Computed values

Calculations on AsGa₄PSb₂ in Pm, monoclinic with GGA-PBE yield a unit-cell volume of 207.6 Å³, a number of formula units Z of 1 and a volume per atom of 25.95 Å³. Calculations on NTa in Pm, monoclinic with r²SCAN yield a unit-cell volume of 266.2 Å³ and a number of formula units Z of 12. With PET-OMat-S (machine-learned potential), we obtain for BIn₃N₆Y₂ in Cm, monoclinic a conventional cell volume of 358.4 Å³ and a number of formula units Z of 2. With PET-OMat-S (machine-learned potential), we obtain for AlAsCr₂ in P2₁, monoclinic a conventional cell volume (Z = 2) of 111.1 Å³.